[r²SCAN] monoclinic PbI2O6 (P21/c, #14): m_e* = 1.40 m_e
[r2SCAN+U] triclinic MoNi2O5 (P-1, #2): crystallographic density D_x = 5.41 g/cm^3, energy relative to competing phases = 100 meV per atom
[r²SCAN] rhombohedral ZnHg6S2Se5 (R3m, #160), +3.38% shear strain between [0001] and [1-100]: minimum optical phonon frequency ω_min at the Γ point (imaginary modes negative) = 12.71 cm⁻¹
[r²SCAN] tetragonal Sn2Ru4TaLu (I41/amd, #141), (110)-oriented surface: electron work function = 4.2 eV